DFT results

Task: estimate the r2SCAN meta-GGA result for the (11-22) surface of CaTa2O6 (P-3).
Answer: surface energy 1.0 J/m2

Task: estimate the r2SCAN meta-GGA result for a (001) slab of MnNiP (P4/nmm, no. 129) (11.6 Å film).
Answer: surface energy 1.1 J/m2

Task: estimate the r2SCAN meta-GGA result for the (112) surface of Ta7Mo (C2/m) (ending in Ta7Mo over Ta7Mo).
Answer: surface energy 2.6 J/m2

Q: What does r2SCAN meta-GGA give for a (311) slab of Ba2Si2Te (Fd-3m, no. 227)?
A: The surface energy is 0.2 J/m2.

Task: estimate the r2SCAN meta-GGA result for a (310) slab of Sc3TlB (Pm-3m, no. 221).
Answer: surface energy 1.5 J/m2

Task: estimate the r2SCAN+U result for the (10-11) surface of calcite-type FeBO3 (R-3c) (ending in half a plane of Fe over O).
Answer: surface energy 1.3 J/m2

Task: estimate the r2SCAN meta-GGA result for the (01-12) surface of NaMo6Se8 (R-3).
Answer: surface energy 0.4 J/m2

Q: What does r2SCAN+rVV10 give for a (102) slab of SbSeBr (antimony selenobromide) (Pnma, no. 62)?
A: The surface energy is 0.2 J/m2.

Q: What does HSE12 give for a (11-20) slab of TiTa2NbMo4 (R-3m, no. 166) (6.8 Å film) (remark: doubtful: it includes the strain energy of another functional's geometry)?
A: The surface energy is 2.9 J/m2.

Q: What does HSE06 hybrid DFT give for a (11-20) slab of Ca2Mg2Cu (R-3m, no. 166) (5.2 Å film) (remark: doubtful: it includes the strain energy of another functional's geometry)?
A: The surface energy is 0.6 J/m2.

Task: estimate the r2SCAN meta-GGA result for a (012) slab of Ca7SnN6 (Ibam, no. 72).
Answer: surface energy 1.2 J/m2

Task: estimate the r2SCAN meta-GGA result for a (01-13) slab of BaLa2GeSe2 (P-3m1, no. 164).
Answer: surface energy 0.6 J/m2

Task: estimate the HSE06 hybrid DFT result for a (110) slab of Ca3Mg4La (P4/mmm, no. 123) (11.1 Å film) (remark: doubtful: it includes the strain energy of another functional's geometry).
Answer: surface energy 0.6 J/m2

Q: What does r2SCAN meta-GGA give for a (0001) slab of Sc2VFe3 (P63/mmc, no. 194)?
A: The surface energy is 2.1 J/m2.

Task: estimate the r2SCAN meta-GGA result for a (210) slab of CdZn7S8 (F-43m, no. 216).
Answer: surface energy 0.9 J/m2

Task: estimate the r2SCAN meta-GGA result for a (10-10) slab of PdPt3Cu2 (P-3m1, no. 164) (top layer Pt (out of PtCu), then Cu (out of PtCu) and PdPt).
Answer: surface energy 1.9 J/m2

Task: estimate the r2SCAN+rVV10 result for a (10-10) slab of Mg3Al2Se6 (R3, no. 146).
Answer: surface energy 0.6 J/m2

Task: estimate the r2SCAN meta-GGA result for the (110) surface of CuMg23Cd7GaO32 (Cm).
Answer: surface energy 1.2 J/m2

Q: What does r2SCAN meta-GGA give for a (010) slab of Cs2Co3FeTe4 (P1, no. 1)?
A: The surface energy is 0.3 J/m2.

Task: estimate the r2SCAN meta-GGA result for the (11-20) surface of Li5Ni4N4 (P-6m2) (no spin).
Answer: surface energy 0.3 J/m2

Q: What does r2SCAN meta-GGA give for the (001) surface of Al2SeO6 (Pnnm) (ending in half a plane of SeO2 over 2 O)?
A: The surface energy is 1.6 J/m2.

Task: estimate the r2SCAN meta-GGA result for a (10-13) slab of Sc2Os3Al (P63/mmc, no. 194).
Answer: surface energy 2.2 J/m2

Task: estimate the r2SCAN meta-GGA result for the (0001) surface of Ti4Al3 (P63/m) (6.7 Å film).
Answer: surface energy 1.9 J/m2

Q: What does EAM (force field) give for a (110) slab of AuAgCu2 (Pmmm, no. 47) (6.6 Å film)?
A: The surface energy is 1.2 J/m2.

Q: What does r2SCAN meta-GGA give for a (10-10) slab of Zr6TiBi2 (P-62m, no. 189) (top layer Zr, then Bi)?
A: The surface energy is 1.3 J/m2.

Q: What does r2SCAN+SOC give for the (010) surface of Sc6PtCu5 (Cmmm) (6.8 Å film) (remark: doubtful: it includes the strain energy of another functional's geometry)?
A: The surface energy is 1.5 J/m2.

Task: estimate the r2SCAN+rVV10 result for a (111) slab of Cs2C2O4 (cesium oxalate) (Pbam, no. 55).
Answer: surface energy 0.3 J/m2

Task: estimate the DFT (PBEsol) result for a (11-20) slab of NiAs-type titanium monosulfide (11.2 Å film).
Answer: surface energy 1.5 J/m2

Q: What does r2SCAN meta-GGA give for a (001) slab of ZrSnF6 (P2/c, no. 13)?
A: The surface energy is 0.3 J/m2.

Q: What does MACE-MPA-0 (machine-learned potential) give for a (100) slab of ScFe4P2 (P42/mnm, no. 136) (10.2 Å film)?
A: The surface energy is 2.2 J/m2.

Task: estimate the r2SCAN meta-GGA result for a (10-12) slab of Ca2Ga3Ge (P3m1, no. 156).
Answer: surface energy 0.8 J/m2

Task: estimate the r2SCAN meta-GGA result for a (100) slab of Rb2SiAs2 (Ibam, no. 72).
Answer: surface energy 0.2 J/m2